Computed values

DFT-r2SCAN gives Ag₂Al₃ (space group P-3m1, No. 164) a volume of the unit cell (5 atoms) of 87.98 Å³.

EAM (force field) predicts that AlPd2Cu (space group P4/mmm) (remark: doubtful: it relaxed to a cell whose proportions differ from the given one's by over 8%) has a volume of the unit cell (4 atoms) of 58.32 Å³.

DFT-HSE06 predicts that CaYCuS₃ (space group Cmcm, No. 63) has a volume of the unit cell of 498.0 Å³ and a number of atoms in the cell of 24.

DFT-r2SCAN predicts that Na₅PS (space group P4/mmm, No. 123) has a volume of the unit cell of 151.7 Å³, a number of atoms in the cell of 7 and a volume per atom of 21.67 Å³.

DFT-r2SCAN gives Sr2MnCuSi2 (space group P4/nmm) a volume of the unit cell of 270.8 Å³ and a number of formula units Z of 2.

DFT-HSE06 gives Sc₂S₃ (space group Fddd, No. 70) a volume of the unit cell (80 atoms) of 1706 Å³.

DFT-PBEsol predicts that MgHg2STe2 (space group P3m1) has a volume of the unit cell (6 atoms) of 184.7 Å³.

MACE-MPA-0 (machine-learned potential) predicts that RbF (space group F-43m, No. 216) has a volume of the unit cell (Z = 4) of 247.3 Å³.

r2SCAN+SOC gives YCuZnAl₂ (space group I4mm, No. 107) a volume of the unit cell of 176.0 Å³ and a number of formula units Z of 2.

DFT-PBEsol predicts that HfSi₅N₈ (space group F-43m, No. 216) has a volume of the unit cell of 512.1 Å³ and a number of atoms in the cell of 56.

DFT-HSE06 gives Sc₃RhGaAl₂Ge₂ (space group Amm2, No. 38) a volume of the unit cell (Z = 2) of 310.6 Å³.

MACE-MPA-0 (machine-learned potential) predicts that ordered Ti₀.₅Zr₀.₅O₂ (space group P-4m2, No. 115) has a volume of the unit cell (6 atoms) of 66.38 Å³.

DFT-PBEsol predicts that HfZrN (space group Cmmm, No. 65) has a volume of the unit cell of 184.8 Å³ and a number of formula units Z of 4.

DFT-r2SCAN predicts that BAlPSb (space group P-4m2) has a volume of the unit cell (8 atoms) of 154.9 Å³.

r2SCAN+rVV10 predicts that CaSn₂ (space group P6₃/mmc, No. 194) has a volume of the unit cell (Z = 2) of 188.5 Å³.

DFT-HSE06 predicts that CuFeO₂ (space group P4₁2₁2, No. 92) has a volume of the unit cell of 219.7 Å³ and a number of formula units Z of 4.

optPBE-vdW gives cubic perovskite BaSiO₃ a volume of the unit cell (Z = 1) of 56.18 Å³ and a volume per atom of 11.24 Å³.

DFT-r2SCAN predicts that ordered Sn₀.₅Ge₀.₅C (space group P-4m2, No. 115) has a volume of the unit cell (8 atoms) of 111.3 Å³ and a volume per atom of 13.92 Å³.

DFT-HSE06 gives NbSi4GeC4 (space group Cm) a volume of the unit cell (20 atoms) of 250.9 Å³.

MACE-MPA-0 (machine-learned potential) gives quartz (SiO₂) (space group P3₂21, No. 154) a volume of the unit cell of 120.4 Å³ and a number of formula units Z of 3.

PET-OMat-S (machine-learned potential) gives Hg₃S₂Te (space group Imm2, No. 44) a volume of the unit cell of 360.7 Å³ and a number of atoms in the cell of 12.

PET-OMat-S (machine-learned potential) predicts that Au2Ag2In (space group C2/c) has a volume of the unit cell (Z = 4) of 373.9 Å³.

DFT-HSE06 predicts that Na2InGaSe4 (space group I-4) has a volume of the unit cell of 460.8 Å³, a number of formula units Z of 2 and a volume per atom of 28.80 Å³.

DFT-r2SCAN gives LaScZr (space group P-6m2, No. 187) a volume of the unit cell (Z = 1) of 83.40 Å³.